Computed values

Crystal & Symmetry & Theory & Remark & Bulk modulus [GPa] \\
\hline
Sr2Cu4AsP3 & P-4m2 & r²SCAN & - & 91 \\
ZrCo2Ga5 & I4/mmm & r²SCAN & - & 125 \\
IrTi3 & Fm-3m & GGA-PBEsol & not the ground state & 179 \\
Ca2Cu2Ag & P4/mbm & r²SCAN & - & 49 \\
Hf2AuNiCu2In2 & P-4m2 & HSE & - & 138 \\
Al2GaCuRh2Hf3 & Amm2 & r²SCAN & - & 161 \\
HfScC2 & R-3m & r²SCAN & - & 197 \\
Y2Mg3O6 & R3m & GGA-PBEsol & - & 116 \\
LuYLi6As4 & C2/m & Hartree-Fock & - & 55 \\
BaEr2Se4 & Pnma & r2SCAN+rVV10 & - & 60 \\
La2MnVS6 & P21/c & r²SCAN & - & 79 \\
NiCo3 & Pm-3m & r²SCAN & - & 213 \\
Cu2Hf2GeSiAs2 & P-4m2 & r²SCAN & - & 132 \\
Sr(OH)Cl·4H2O & P-1 & r2SCAN+rVV10 & - & 36 \\
BiTl9Te6 & I4/m & r2SCAN+rVV10 & - & 30 \\
yttrium oxyorthogermanate & C2/c & r²SCAN & - & 84 \\